First-principles data

Task: estimate the r2SCAN+U result for orthorhombic lanthanum dititanate (Cmc2$_{1}$, No. 36).
Answer: unit cell volume 558.8 Å³, number of atoms in the cell 44 and volume per atom 12.70 Å³

Task: estimate the DFT (r2SCAN) result for Nb3Ga2 (P4/mbm).
Answer: conventional cell volume 167.4 Å³, number of atoms in the cell 10 and volume per atom 16.74 Å³

Task: estimate the DFT (r2SCAN) result for NaIn$_{2}$ (P6$_{3}$/mmc, No. 194).
Answer: cell volume (Z = 2) 158.4 Å³

Task: estimate the EAM (force field) result for PtCu$_{2}$ (Fm-3m, No. 225).
Answer: cell volume (12 atoms) 173.9 Å³

Task: estimate the DFT (r2SCAN) result for MgBeF$_{4}$ (I-4, No. 82).
Answer: cell volume 231.6 Å³, number of atoms in the cell 12 and volume per atom 19.30 Å³

Q: What does DFT (LDA) give for Pb$_{2}$Si$_{3}$C$_{3}$ (Pm, No. 6)?
A: The unit cell volume is 122.4 Å³ and the number of formula units Z is 1.

Task: estimate the r2SCAN+rVV10 result for SiS (silicon(II) sulfide) (Cmc2$_{1}$, No. 36).
Answer: cell volume (8 atoms) 177.1 Å³ and volume per atom 22.14 Å³

Task: estimate the optB86b-vdW result for Ba2La2As3 (R-3m).
Answer: unit-cell volume (hexagonal axes) 779.7 Å³ and number of formula units Z 3

Q: What does PET-OMat-S (machine-learned potential) give for LiIrNiGa (F-43m, No. 216)?
A: The unit-cell volume is 199.3 Å³ and the number of atoms in the cell is 16.

Q: What does DFT (r2SCAN) give for Sc$_{2}$Ni$_{6}$Ge (C2/m, No. 12)?
A: The unit cell volume is 237.5 Å³ and the number of formula units Z is 2.

Task: estimate the DFT (r2SCAN) result for SrCo2Ge2 (Fmmm).
Answer: cell volume 349.2 Å³ and number of formula units Z 4

Q: What does r2SCAN+SOC give for Ta$_{6}$FeP$_{2}$ (P-62m, No. 189)?
A: The conventional cell volume is 140.3 Å³ and the number of formula units Z is 1.

Task: estimate the DFT (r2SCAN) result for Ga$_{5}$Al$_{3}$N$_{5}$As$_{3}$ (Pm, No. 6).
Answer: unit cell volume (Z = 1) 246.4 Å³

Task: estimate the revPBE result for sphalerite-type cuprous fluoride.
Answer: unit cell volume 121.9 Å³ and number of atoms in the cell 8

Task: estimate the rVV10 result for h-BN (P63/mmc).
Answer: cell volume 36.43 Å³ and number of formula units Z 2

Q: What does DFT (r2SCAN) give for Fe$_{5}$Ir$_{4}$Al (Cmmm, No. 65)?
A: The conventional cell volume (Z = 2) is 264.4 Å³.